Calculated properties

| formula | symmetry | system | method | remark | CBM depth below vacuum [eV] |
|---|---|---|---|---|---|
| (01-12)-oriented ordered Ba3.5Ca0.5IrO6 surface | R32, #155 | 2 Ba (out of Ba3Ca) termination above O, from the bulk band edges | HSE06 | The ionisation energy lies outside the usual range, so it may be wrong | 0.57 |
| (10-10)-oriented Al4Cr2O9 surface | P-3c1, #165 | O termination above Al2O2, from the bulk band edges | r²SCAN+U | - | 3.40 |
| (21-1)-oriented LuYO3 surface | C2, #5 | 3 O termination above 3 O and 3 O, from the bulk band edges | HSE06 | - | 1.33 |
| (100)-oriented K2Be(SeO4)2·2H2O surface | P21/c, #14 | O termination above O and H, from the bulk band edges | HSE06 | - | 2.36 |
| (100)-oriented orthorhombic dicalcium germanide surface | - | Ca termination above Ca and 2 Ge, from the bulk band edges | HSE06 | - | 1.70 |
| (001)-oriented lithium sodium carbonate surface | P1, #1 | Li termination above Li and O, from the bulk band edges | r²SCAN | - | 0.05 |
| (11-20)-oriented cesium hexafluoroaurate surface | R-3, #148 | thickness t = 11.9 Å | HISS | - | 5.94 |
| (-211)-oriented ordered Ge0.1875Si0.8125 surface | P1, #1 | GeSi7 termination above Ge2Si6, from the bulk band edges | HSE06 | - | 4.25 |
| α-PbO2-type GeO2 | Pbcn | (001) surface, ending in O over Ge, from the bulk band edges | r²SCAN | - | 5.27 |
| (010)-oriented orthorhombic barium metaniobate surface | C2221, #20 | 4 O termination above 2 O, from the bulk band edges | r²SCAN | - | 2.81 |
| (11-20)-oriented ordered GeTe0.25Se0.75 surface | R3m, #160 | a half layer of Ge2Se2 termination above Ge2TeSe, from the bulk band edges | r²SCAN+rVV10 | - | 4.26 |
| Ag2SiTe3 | Cc | (11-1) surface, ending in Te over Te and Si, from the bulk band edges | HSE06 | - | 4.06 |
| (010)-oriented HfMnO4 surface | P2/c, #13 | thickness t = 10.3 Å | HISS | not the ground state | 5.95 |
| Mg3BN3 | P4/mmm | (110) surface, ending in Mg3BN3 over Mg3BN3, from the bulk band edges | HSE06 | - | 2.64 |
| Fe2TiO5 | Cmcm | (100) surface, ending in Fe2TiO5 over Fe2TiO5, from the bulk band edges | r²SCAN+U | - | 3.78 |
| (100)-oriented ordered CuIn0.5Al0.5S2 surface | I-42m, #121 | thickness t = 8.1 Å | HSE06 | - | 3.89 |
| Be2C | Fm-3m | (331) surface, ending in Be over C, from the bulk band edges | r²SCAN | - | 2.78 |
| (010)-oriented ScTaCo2Bi2 surface | Pmn21, #31 | thickness t = 8.6 Å | r²SCAN+rVV10 | - | 4.14 |
| (001)-oriented orthorhombic lanthanum yttrium oxide surface | Pnma, #62 | 2 O termination above O, from the bulk band edges | r²SCAN | - | 0.57 |
| (100)-oriented CuTi2O5 surface | C2/c, #15 | O termination above Ti, from the bulk band edges | HSE06 | - | 3.93 |
| TiVO4 | Cm | (010) surface, ending in TiVO4 over TiVO4, from the bulk band edges | HSE06 | - | 4.45 |
| (11-1)-oriented monoclinic fergusonite lutetium niobate surface | - | O termination above Lu, from the bulk band edges | HSE06 | - | 1.54 |
| HoAl3(BO3)4 | R32 | (11-23) surface, ending in O (out of Al2BO) over half a plane of B, Ho, half a plane of O, O, O (out of 3 O), AlBO (out of Al2BO), 2 O, half a plane of O and Al, from the bulk band edges | r²SCAN | 4f levels left out | 1.25 |
| Mg2SeS | R-3m | (10-11) surface, ending in half a plane of S over Mg, from the bulk band edges | r²SCAN | - | 3.41 |